First-principles data

formula & symmetry & case & method & result \\
\hline
RbRa$_{2}$Ni$_{2}$F$_{9}$ & R3m & at a temperature of 300 K & r2SCAN+U & phonon thermal conductivity along the a axis 1.4 W/mK; κ$_{lat}$ (b axis) 1.4 W/mK; phonon thermal conductivity parallel to c 1.1 W/mK \\
BaCo$_{4}$Sb$_{2}$O$_{12}$ & I4/m & at a temperature of 300 K & r2SCAN+U & phonon thermal conductivity along the a axis 8.6 W/mK; κ$_{lat}$ (b axis) 8.6 W/mK; phonon thermal conductivity parallel to c 17 W/mK \\
CaY2O4 & Fd-3m & at 300 K & r2SCAN meta-GGA & lattice thermal conductivity 17 W/mK; isotopically pure lattice thermal conductivity 17 W/mK; lattice thermal conductivity at a grain size of 100 nm 7.6 W/mK; lattice thermal diffusivity 7.8 mm²/s; volumetric heat capacity at constant volume 2.15 MJ/(m³ K); mode-heat-capacity-weighted average anharmonic linewidth as a percentage of frequency 1.3 \\
InPSe2S2 & P1 & at 300 K & r2SCAN+rVV10 & phonon thermal conductivity along the a axis 2.6 W/mK; κ$_{lat}$ (b axis) 2.6 W/mK; phonon thermal conductivity parallel to c 3.2 W/mK \\
SnGe$_{3}$Te$_{4}$ & R3m & at a temperature of 300 K & r2SCAN+rVV10 & phonon thermal conductivity along the a axis 2.5 W/mK; κ$_{lat}$ (b axis) 2.5 W/mK; phonon thermal conductivity parallel to c 2.0 W/mK \\
AgGaGeO$_{4}$ & I$\bar{4}$ & at a temperature of 300 K & r2SCAN meta-GGA & phonon thermal conductivity along the a axis 2.7 W/mK; κ$_{lat}$ (b axis) 2.7 W/mK; phonon thermal conductivity parallel to c 2.1 W/mK \\
AgGeO(AsO$_{4}$) & C2/c & at a temperature of 300 K & r2SCAN meta-GGA & phonon thermal conductivity along the a axis 3.3 W/mK; κ$_{lat}$ (b axis) 3.1 W/mK; phonon thermal conductivity parallel to c 3.6 W/mK \\
Na$_{2}$TeBr$_{6}$ & R$\bar{3}$ & at a temperature of 300 K & r2SCAN+rVV10 & phonon thermal conductivity along the a axis 0.87 W/mK; κ$_{lat}$ (b axis) 0.87 W/mK; phonon thermal conductivity parallel to c 0.34 W/mK \\